DFT results

When KCd2GaO4 (I-42m) is calculated with DFT (r2SCAN), the distance to the next valence band is 0.29 eV.
We ran r²SCAN+rVV10 on K2LiSrBr5 (Cmc2_1) and found that its distance to the next valence band is 0.00 eV.
When Rb2AgInBr6 (P2_1/c) is calculated with r²SCAN+rVV10, the distance to the next valence band is 0.00 eV.
We ran DFT (r2SCAN) on BaCa2O3 (P-3m1) and found that its distance to the next valence band is 0.06 eV.
When Sr2AsH (P21/c) is calculated with r²SCAN+rVV10, the distance to the next valence band is 0.21 eV.
When C11H10N2O4 (P-1) is calculated with r²SCAN+rVV10, the distance to the next valence band is 0.07 eV.
We ran DFT (r2SCAN) on GeS2 (I-42d) and found that its distance to the next valence band is 0.26 eV.
We ran r²SCAN+rVV10 on LaAuOSe (P21) and found that its distance to the next valence band is 0.01 eV.
When Cs4(HSeO4)(HSO4)3 (P1) is calculated with DFT (r2SCAN), the distance to the next valence band is 0.01 eV.
We ran DFT (r2SCAN) on NaMg(SO4)F (C2/c) and found that its distance to the next valence band is 0.00 eV.
When BaSrMgSbAs (Cmc21) is calculated with r²SCAN+rVV10, the distance to the next valence band is 0.00 eV.
We ran r²SCAN+rVV10 on C10H8CaO11Zn (P2/c) and found that its distance to the next valence band is 0.01 eV.